Computed values

* GaCuTeSe [Cc], valence-band holes: HSE06 + SOC S at carrier concentration 1e+18 cm⁻³ and T = 300 K 420 uV/K, S at carrier concentration 1e+19 cm⁻³ and T = 300 K 242 uV/K, S at carrier concentration 1e+20 cm⁻³ and T = 300 K 110 uV/K, S at carrier concentration 1e+21 cm⁻³ and T = 300 K 40 uV/K
* Cd2SeS [I-42d]: DFT-r2SCAN density ρ 5.16 g/cm³, signed distance to the hull of all other phases (positive above) 4 meV atom⁻¹, cohesive energy of the solid 2.68 eV/atom